Computed values

TiVGe [I4/mmm], (001) surface plane, 20.8 Å thick layer by r2SCAN meta-GGA → E_vac − E_F 3.5 eV
NbV5W4 [P4/mmm], (110) surface, 4.3 Å film by r2SCAN meta-GGA → E_vac − E_F 4.7 eV
PuNi3-type YNi3, (10-14) surface plane by r2SCAN meta-GGA → E_vac − E_F 3.2 eV
VTc2Si [P4/mmm], (001) surface plane by DFT (PBEsol) → E_vac − E_F 4.8 eV